Formula & Space group & System & Theory & Remark & Result & experiment \\
\hline
Mg3Pd2Zn4 & C2/m & - & r2SCAN & metallic, and in good metals electrons carry most of the heat & bulk modulus divided by modulus of rigidity 2.04; vl 4.62 km s⁻¹; vt 2.52 km s⁻¹; mean sound speed 2.81 km s⁻¹; Debye temperature 331 K; κ_min 0.84 W/mK & - \\
Cu₂HgSnTe₁.₅S₂.₅ & I4̄2m & substitutionally disordered alloy & r2SCAN+rVV10 & - & enthalpy of formation -0.27 eV atom⁻¹ & - \\
1T-HfSe2 & P-3m1 & - & rev-vdW-DF2 & - & lattice thermal conductivity (κxx + κyy + κzz)/3 at 300 K 7.656 W/mK; in-plane (⊥ c) lattice thermal conductivity at 300 K 10.36 W/mK; lattice thermal conductivity (κxx + κyy + κzz)/3 at 300 K with one isotope per element 7.736 W/mK & - \\
YVFe₂ & P4/mmm & - & r2SCAN & - & ρλ along the worst axis 15.3 ×10⁻¹⁶ Ω m²; transport spin polarization 20 % & - \\
LaAcTc₂O₁₀ & P4̄m2 & - & r2SCAN & - & volume 17.9 A^3/atom & - \\
Li4WO5 & I4 & - & r2SCAN & - & bulk modulus 77 GPa & - \\
CaHg₄F₁₀ & I4/m & - & r2SCAN & - & mean Bader charge on calcium atoms 1.70 e; mean Bader charge on mercury atoms 1.38 e; mean Bader charge on fluorine atoms -0.72 e & - \\
gamma-Li₃PS₄ & - & hole transport & r2SCAN+SOC & - & maximum S²σ/τ at 300 K 8.7 ×10¹⁰ W/(m K² s); maximum S²σ/τ at 600 K 17 ×10¹⁰ W/(m K² s); maximum S²σ/τ at 900 K 21 ×10¹⁰ W/(m K² s) & - \\
SrMg2AuZn & I4mm & - & r2SCAN & - & bulk modulus 48 GPa & - \\
BaIrO₃ & P6₃mc & - & r2SCAN & - & Drude plasma energy ħΩ_p 2.74 eV; rms band velocity at the Fermi level 3.00 ×10⁵ m/s; ρλ 26.3 ×10⁻¹⁶ Ω m²; lowest free-carrier plasma energy 0.81 eV; maximum plasma frequency 4.61 eV; ρ0λ along the best axis 10.7 ×10⁻¹⁶ Ω m² & - \\
Y₂Ti₂O₇ & P2₁ & - & r2SCAN & - & energy above the convex hull 0.0 meV atom⁻¹; cohesive energy 7.06 eV atom⁻¹; ρ_calc 4.98 g/cm^3 & Y2Ti2O7 (pyrochlore, Fd-3m): density = 5.03 g/cm³ (directly measured density) \\
TaCoGe & Pnma & - & HSE06 & - & calculated Eg (with SOC) 0.00 eV & - \\
NbVGe₄ & C2/m & - & r2SCAN & - & enthalpy of formation -0.15 eV atom⁻¹ & - \\
NdPaSe4 & C2/m & - & r2SCAN+rVV10 shifted to the HSE06 gap & 4f levels left out & calculated absorption threshold measured from the band-gap energy 0.36 eV; threshold energy for direct absorption of 10 per micrometer 2.65 eV; direct absorption coefficient at 589 nm 0.45 per μm; limiting efficiency of a 0.5-micrometre-thick solar cell based on the direct absorption spectrum 15.8 % & - \\
CaTiS₃ & Pnma & - & r2SCAN & - & energy above the convex hull 66 meV atom⁻¹; cohesive energy 4.94 eV atom⁻¹; ρ_calc 3.07 g/cm^3 & - \\
Al₂O₃ covered by largely disordered Tl₃Ru, with 7 interfacial O atoms per nm² & - & - & r2SCAN with HSE06 band edges & a learned potential made the glass; doubtful & EF − Ev at the interface 3.006 eV & - \\
Ca₃Ga₂Si₃O₁₂ garnet & - & - & r2SCAN+rVV10 & - & G-modulus 95 GPa; Young modulus 240 GPa & - \\
CsNaS & P4/nmm & T = 300 K & r2SCAN+rVV10 & - & median MFP of heat-carrying phonons 24 nm; v_median of heat-carrying phonons 1.7 km s⁻¹; median heat-carrier lifetime 13 ps & - \\
MgNi2Bi4 & Cmcm & - & r2SCAN+rVV10 & - & absorption cross section per unit volume of a small sphere in water from 400 to 700 nm 14 μm²/μm³; absorption cross section per unit volume of a small sphere in water from 700 to 1350 nm 5.7 μm²/μm³ & - \\
C₆H₁₀N₃O₆PZn & P1̄ & hole transport & HSE06+SOC & The holes are so heavy that they may hop rather than move in bands, which the calculation assumes & maximum S²σ/τ at 300 K 2.1 ×10¹⁰ W/(m K² s); maximum S²σ/τ at 600 K 1.6 ×10¹⁰ W/(m K² s); maximum S²σ/τ at 900 K 1.3 ×10¹⁰ W/(m K² s) & - \\
X2-Y₂SiO₅ & C2/c & point defect Mg_Y, 8f site at (0.14, 0.12, 0.84) & r2SCAN with HSE06 band edges & further charges may be stable & (0/−1) acceptor level above the valence band 1.67 eV; (0/−1) acceptor level below the conduction band 4.84 eV & - \\
BaMg3GeN4 & Cm & at 600 K & r2SCAN & - & κL along a in a single 100 nm grain 2.1 W/mK; b-axis κph within one 100 nm crystallite 4.0 W/mK; intragranular κ_lat along the c axis (grain size 100 nm) 2.1 W/mK & - \\
CdAs₂ & I4₁22 & - & PET-OMAD-S (machine-learned potential) & - & elastic constant C44 29.79 GPa; Hill-averaged Poisson ratio 0.303 & - \\
Rb₂K₂Na₄Se₃S & I4mm & - & r2SCAN & doubtful & harmonic mean of the directional hole effective masses 1.398 m₀ & - \\
Y2TeO6 & P321 & - & r2SCAN+SOC & - & valence-band spin-splitting energy 0.00 meV; spin-orbit-induced spin splitting in the conduction band 0.00 meV & - \\
RuWO₄N & Pccn & - & r2SCAN+rVV10 & - & calculated energy band gap 1.06 eV & - \\
Sc₂HfB₆ & P6/mmm & - & r2SCAN & - & EFG tensor eigenvalue Vzz for Sc 1.31 ×10²¹ V/m²; asymmetry parameter of the electric field gradient at Sc 0.00; Sc NQCC (absolute value) 6.97 MHz; position of the highest-frequency peak in the scandium NQR spectrum 1.49 MHz; EFG tensor eigenvalue Vzz for Hf 8.96 ×10²¹ V/m²; asymmetry parameter of the electric field gradient at Hf 0.00 & - \\
C₂₂H₃₆N₆NiO₂S₄ & P1̄ & - & r2SCAN+rVV10 & - & electron effective mass mn* (density of states) 8.6 m₀; effective density of states in the conduction band at 300 K 6.3e+20 cm^-3; gap to the next-higher conduction band 0.16 eV; hole eff. mass 5.1 m₀; mdh* 6.7 m₀; VB effective density of states at 300 K 4.4e+20 cm^-3 & - \\
Li₂CdSiSe₂STe & Cm & +2.4% (001) biaxial strain, out-of-plane dimension fixed & r2SCAN & - & average nearest-neighbor distance 2.379 angstrom; shortest Te–neighbor distance in the first coordination shell 2.536 angstrom; longest Te–neighbour distance in the first coordination sphere 2.870 angstrom & - \\
Ba₂GaSbO & P2₁/m & - & HSE06 & - & calculated Eg (direct) 0.69 eV; calculated Eg (with SOC) 0.50 eV; calculated Eg^dir (with SOC) 0.67 eV & - \\
KCl(100)/MgGeAs₂(001) interface & - & - & r2SCAN+rVV10 & - & work of separation 0.413 J m⁻²; minimum distance across the interface d_min 2.48 angstrom; interface dipole Δ -2.05 eV & - \\
YZr3F15 & C2/c & - & r2SCAN & - & ΔE(VB1–VB2) 0.00 eV & - \\